| Crystal | Symmetry | Functional | Remark | Result |
|---|---|---|---|---|
| TaB2 (10-12) on Cu2ZnSiS4 (110) | - | r²SCAN+rVV10 with HSE06 band edges | this method failed a lab check: a barrier's change between two metals on one substrate | E_c − E_F at the interface 1.86 eV; E_F − E_v at the interface 0.839 eV |
| tetragonal Mg2Au6Al | P42/mnm | r2SCAN meta-GGA | - | Au–Al nearest-neighbor distance 2.63 Å; Mg–Au nearest-neighbor distance 2.75 Å |